Simulation summary

r2SCAN+rVV10 run on Pm-3m PrB6 (111) deposited on P-3m1 La2O2S (0001) (remark: this method failed a lab check: work of separation) finished: W_sep = 0.955 J/m²
r2SCAN+rVV10 run on Fm-3m CaTe (100) deposited on F-43m CdTe (100), lattice match 2 finished: W_sep = 0.674 J/m², smallest cross-interface atomic separation = 3.12 angstrom, interface dipole barrier = -0.859 eV
r2SCAN+rVV10 run on P2_1/m HfS3 (001) deposited on P2/c MgWO4 (110) finished: W_sep = 0.346 J/m², smallest cross-interface atomic separation = 3.06 angstrom, interface dipole barrier = -0.595 eV
r2SCAN+rVV10 run on I4/mmm NbGa3 (101) deposited on Fm-3m BaSe (100) (remark: this method failed a lab check: work of separation) finished: W_sep = 0.86 J/m²